At the r2SCAN+rVV10 level, the ML InSe/Re(0001) interface (remark: the sheet didn't stay whole) shows an ideal work of separation (unrelaxed) of 2.05 J/m2, a height of the monolayer above the substrate surface of 2.32 Å and a contact work function of 5.03 eV. According to r2SCAN+rVV10, monolayer PtS2 on Bi(0001) has an ideal work of separation (unrelaxed) of 0.324 J/m2, a height of the monolayer above the substrate surface of 2.972 Å, a contact work function of 4.232 eV and a change in E_vac after adding the 2D layer of 0.553 eV. According to r2SCAN+rVV10, the ML MoSe2/Sb(01-12) interface has an ideal work of separation (unrelaxed) of 0.356 J/m2, a height of the monolayer above the substrate surface of 3.432 Å, a contact work function of 4.202 eV and a change in E_vac after adding the 2D layer of 0.153 eV. At the r2SCAN+rVV10 level, monolayer ZrS3 on Ca2N (remark: the sheet didn't stay whole) shows an ideal work of separation (unrelaxed) of 3.24 J/m2, a height of the monolayer above the substrate surface of 2.33 Å, a contact work function of 3.62 eV and a change in E_vac after adding the 2D layer of 1.44 eV. At the r2SCAN+rVV10 level, the ML MoS2/Zr(0001) interface (remark: the sheet didn't stay whole) shows an ideal work of separation (unrelaxed) of 3.20 J/m2, a height of the monolayer above the substrate surface of 1.80 Å, a contact work function of 4.42 eV and a change in E_vac after adding the 2D layer of 0.471 eV. According to r2SCAN+rVV10, monolayer α-In2Se3 (tetrahedral In down) on In(001) has an ideal work of separation (unrelaxed) of 0.303 J/m2, a height of the monolayer above the substrate surface of 3.336 Å, a contact work function of 3.997 eV and a change in E_vac after adding the 2D layer of 1.470 eV. At the r2SCAN+rVV10 level, monolayer WSSe (Se side down) on NiTe2 shows an ideal work of separation (unrelaxed) of 0.294 J/m2, a height of the monolayer above the substrate surface of 3.576 Å, a contact work function of 4.653 eV and a change in E_vac after adding the 2D layer of 0.586 eV. At the r2SCAN+rVV10 level, the ML MoSSe (Se side down)/TiS2 interface shows an ideal work of separation (unrelaxed) of 0.293 J/m2, a height of the monolayer above the substrate surface of 3.369 Å, a contact work function of 5.948 eV and a change in E_vac after adding the 2D layer of 0.188 eV. At the r2SCAN+rVV10 level, the ML WSi2N4/Pb(100) interface shows an ideal work of separation (unrelaxed) of 0.288 J/m2, a height of the monolayer above the substrate surface of 3.57 Å, a contact work function of 3.93 eV and a change in E_vac after adding the 2D layer of -0.311 eV. According to r2SCAN+rVV10, the ML WSe2/Ti3C2Cl2 interface has an ideal work of separation (unrelaxed) of 0.272 J/m2, a height of the monolayer above the substrate surface of 3.449 Å, a contact work function of 4.522 eV and a change in E_vac after adding the 2D layer of 0.078 eV. According to r2SCAN+rVV10, the ML MoSe2/graphite interface has an ideal work of separation (unrelaxed) of 0.327 J/m2, a height of the monolayer above the substrate surface of 3.54 Å, a contact work function of 4.30 eV and a change in E_vac after adding the 2D layer of 0.218 eV. According to r2SCAN+rVV10, monolayer BiOI on VS2 has an ideal work of separation (unrelaxed) of 0.264 J/m2, a height of the monolayer above the substrate surface of 3.378 Å and a contact work function of 5.674 eV. At the r2SCAN+rVV10 level, the ML HfSe2/1T-TaS2 interface shows an ideal work of separation (unrelaxed) of 0.272 J/m2, a height of the monolayer above the substrate surface of 3.28 Å and a contact work function of 5.18 eV. At the r2SCAN+rVV10 level, the ML SnO/Al(111) interface shows an ideal work of separation (unrelaxed) of 0.469 J/m2, a height of the monolayer above the substrate surface of 2.791 Å, a contact work function of 4.114 eV and a change in E_vac after adding the 2D layer of -0.304 eV.